rhombohedral LaAlO3, Mg substitutional on Al complexed with a Sr substitutional on La
functional: HSE06
remark: the host may rearrange around Mg_Al–Sr_La(+2); a level of Mg_Al–Sr_La may be missing
net magnetic moment of the defect with charge +2: 2 μB

cubic Sc2O3, F substitutional on O complexed with a N substitutional on O
functional: HSE06
net magnetic moment of the defect with charge +3: 1 μB
net magnetic moment of the defect with charge +2: 0 μB
net magnetic moment of the defect with charge +1: 1 μB
net magnetic moment of the defect with charge 0: 0 μB
net magnetic moment of the defect with charge -1: 1 μB
net magnetic moment of the defect with charge -2: 0 μB